Simulation summary

Crystal	Space group	Method	Result
trigonal Bi2Au	#164	r²SCAN+rVV10	absorptive part of the interband relative permittivity at 3 eV 5.5; absorptive part of the interband relative permittivity at 5 eV 3.2
tetragonal Bi2Y4N	#139	r²SCAN+rVV10	absorptive part of the interband relative permittivity at 0.5 eV 46; absorptive part of the interband relative permittivity at 0.75 eV 28; absorptive part of the interband relative permittivity at 1 eV 18; absorptive part of the interband relative permittivity at 1.25 eV 13; absorptive part of the interband relative permittivity at 1.5 eV 10; absorptive part of the interband relative permittivity at 2 eV 5.4
CeMnH5	Cmcm	r2SCAN meta-GGA	absorptive part of the interband relative permittivity at 0.5 eV 20; absorptive part of the interband relative permittivity at 0.75 eV 17; absorptive part of the interband relative permittivity at 1 eV 11; absorptive part of the interband relative permittivity at 1.25 eV 6.9; absorptive part of the interband relative permittivity at 1.5 eV 4.7; absorptive part of the interband relative permittivity at 2 eV 3.0
CaZrNbIr2	I-4m2	r2SCAN meta-GGA	absorptive part of the interband relative permittivity at 3 eV 12; absorptive part of the interband relative permittivity at 5 eV 14
orthorhombic MoNb2Sb	#40	r2SCAN meta-GGA	absorptive part of the interband relative permittivity at 3 eV 24; absorptive part of the interband relative permittivity at 5 eV 10
orthorhombic Co5Ta	#65	r2SCAN meta-GGA	absorptive part of the interband relative permittivity at 0.5 eV 48; absorptive part of the interband relative permittivity at 0.75 eV 39; absorptive part of the interband relative permittivity at 1 eV 46; absorptive part of the interband relative permittivity at 1.25 eV 40; absorptive part of the interband relative permittivity at 1.5 eV 37; absorptive part of the interband relative permittivity at 2 eV 33
hexagonal Al3CuTb3Ge2	#189	r2SCAN meta-GGA	absorptive part of the interband relative permittivity at 0.5 eV 32; absorptive part of the interband relative permittivity at 0.75 eV 15; absorptive part of the interband relative permittivity at 1 eV 16; absorptive part of the interband relative permittivity at 1.25 eV 21; absorptive part of the interband relative permittivity at 1.5 eV 35; absorptive part of the interband relative permittivity at 2 eV 25
La12AlSi5	Immm	r2SCAN meta-GGA	absorptive part of the interband relative permittivity at 0.5 eV 66; absorptive part of the interband relative permittivity at 0.75 eV 46; absorptive part of the interband relative permittivity at 1 eV 37; absorptive part of the interband relative permittivity at 1.25 eV 34; absorptive part of the interband relative permittivity at 1.5 eV 28; absorptive part of the interband relative permittivity at 2 eV 20
orthorhombic Ga2AgBaGe	#44	r2SCAN meta-GGA	absorptive part of the interband relative permittivity at 0.5 eV 50; absorptive part of the interband relative permittivity at 0.75 eV 38; absorptive part of the interband relative permittivity at 1 eV 23; absorptive part of the interband relative permittivity at 1.25 eV 22; absorptive part of the interband relative permittivity at 1.5 eV 19; absorptive part of the interband relative permittivity at 2 eV 23
hexagonal Zn3NiY3Ge2	#189	r2SCAN meta-GGA	absorptive part of the interband relative permittivity at 0.5 eV 23; absorptive part of the interband relative permittivity at 0.75 eV 26; absorptive part of the interband relative permittivity at 1 eV 26; absorptive part of the interband relative permittivity at 1.25 eV 23; absorptive part of the interband relative permittivity at 1.5 eV 22; absorptive part of the interband relative permittivity at 2 eV 19
orthorhombic GaCaBaGe	#38	r2SCAN meta-GGA	absorptive part of the interband relative permittivity at 0.5 eV 4.9; absorptive part of the interband relative permittivity at 0.75 eV 7.8; absorptive part of the interband relative permittivity at 1 eV 11; absorptive part of the interband relative permittivity at 1.25 eV 14; absorptive part of the interband relative permittivity at 1.5 eV 12; absorptive part of the interband relative permittivity at 2 eV 17
V4MoMn5	P4/mmm	r2SCAN meta-GGA	absorptive part of the interband relative permittivity at 3 eV 25; absorptive part of the interband relative permittivity at 5 eV 11
orthorhombic In5Mg5Sr2	#47	r2SCAN meta-GGA	absorptive part of the interband relative permittivity at 3 eV 9.4; absorptive part of the interband relative permittivity at 5 eV 2.4
monoclinic Al2Ga2Ag3	#12	r2SCAN meta-GGA	absorptive part of the interband relative permittivity at 0.5 eV 63; absorptive part of the interband relative permittivity at 0.75 eV 52; absorptive part of the interband relative permittivity at 1 eV 33; absorptive part of the interband relative permittivity at 1.25 eV 30; absorptive part of the interband relative permittivity at 1.5 eV 29; absorptive part of the interband relative permittivity at 2 eV 29
hexagonal Hf5Ge3N	#193	r2SCAN meta-GGA	absorptive part of the interband relative permittivity at 3 eV 17; absorptive part of the interband relative permittivity at 5 eV 12
Ca2MgPt3Ga4	P-4m2	r2SCAN meta-GGA	absorptive part of the interband relative permittivity at 3 eV 5.5; absorptive part of the interband relative permittivity at 5 eV 5.8
tetragonal NbTa2Sb	#131	r2SCAN meta-GGA	absorptive part of the interband relative permittivity at 3 eV 21; absorptive part of the interband relative permittivity at 5 eV 12
tetragonal BiScBa	#139	r²SCAN+rVV10	absorptive part of the interband relative permittivity at 3 eV 11; absorptive part of the interband relative permittivity at 5 eV 8.7
Cu2Ag3Au4	C2/m	r2SCAN meta-GGA	absorptive part of the interband relative permittivity at 3 eV 5.8; absorptive part of the interband relative permittivity at 5 eV 4.5
BaRh2Ge2	I4/mmm	r2SCAN meta-GGA	absorptive part of the interband relative permittivity at 0.5 eV 27; absorptive part of the interband relative permittivity at 0.75 eV 23; absorptive part of the interband relative permittivity at 1 eV 19; absorptive part of the interband relative permittivity at 1.25 eV 18; absorptive part of the interband relative permittivity at 1.5 eV 23; absorptive part of the interband relative permittivity at 2 eV 13
tetragonal Zn3AuRh2	#123	r2SCAN meta-GGA	absorptive part of the interband relative permittivity at 3 eV 9.9; absorptive part of the interband relative permittivity at 5 eV 6.1
Tm5Pt3	P63/mcm	r2SCAN meta-GGA	absorptive part of the interband relative permittivity at 0.5 eV 66; absorptive part of the interband relative permittivity at 0.75 eV 56; absorptive part of the interband relative permittivity at 1 eV 43; absorptive part of the interband relative permittivity at 1.25 eV 34; absorptive part of the interband relative permittivity at 1.5 eV 25; absorptive part of the interband relative permittivity at 2 eV 19
NpPtPH	P3m1	r2SCAN meta-GGA	absorptive part of the interband relative permittivity at 3 eV 12; absorptive part of the interband relative permittivity at 5 eV 8.4
orthorhombic Ag3NiY2	#25	r2SCAN meta-GGA	absorptive part of the interband relative permittivity at 0.5 eV 59; absorptive part of the interband relative permittivity at 0.75 eV 52; absorptive part of the interband relative permittivity at 1 eV 36; absorptive part of the interband relative permittivity at 1.25 eV 24; absorptive part of the interband relative permittivity at 1.5 eV 20; absorptive part of the interband relative permittivity at 2 eV 13